Mg3CdHgSSe4 [Pm] by PET-OMAD-S (machine-learned potential) → cell volume 526.3 Å³, number of formula units Z 2
Cu2AlBSe4 [I-4] by r²SCAN → conventional cell volume 307.3 Å³, number of formula units Z 2